- TaNi12Sn3 (P4/mmm): r²SCAN ρλ product along the least favorable axis 110 ×10⁻¹⁶ Ω m²
- monoclinic Y4Ga2S (C2/m, #12): r²SCAN ρλ product along the least favorable axis 91.6 ×10⁻¹⁶ Ω m²
- tetragonal HfNiPd2 (P4/mmm, #123): r²SCAN ρλ product along the least favorable axis 54.0 ×10⁻¹⁶ Ω m²
- hexagonal Ta3ZnC2 (P6_3/mmc, #194): r²SCAN ρλ product along the least favorable axis 26.3 ×10⁻¹⁶ Ω m²
- tetragonal VSiAs (P4/nmm, #129): r²SCAN ρλ product along the least favorable axis 65.6 ×10⁻¹⁶ Ω m²
- monoclinic Ba3Ag2In3 (C2/m, #12): r²SCAN ρλ product along the least favorable axis 46.8 ×10⁻¹⁶ Ω m²
- monoclinic Zr4Au2In5 (P2/m, #10): r²SCAN ρλ product along the least favorable axis 48.0 ×10⁻¹⁶ Ω m²
- orthorhombic Sc6Pb5 (Ibam, #72): r²SCAN ρλ product along the least favorable axis 42.9 ×10⁻¹⁶ Ω m²
- tetragonal CoNiPt2 (P4/mmm, #123): r²SCAN ρλ product along the least favorable axis 9.24 ×10⁻¹⁶ Ω m², spin polarisation of the current 40 %
- orthorhombic Mo2CoRh (Pmmm, #47): r²SCAN ρλ product along the least favorable axis 16.4 ×10⁻¹⁶ Ω m²
- tetragonal Pd15ZnBi4 (P4/mmm, #123): r²SCAN ρλ product along the least favorable axis 38.4 ×10⁻¹⁶ Ω m²
- hexagonal Lu3NiGa5 (P-62m, #189): r²SCAN ρλ product along the least favorable axis 30.0 ×10⁻¹⁶ Ω m²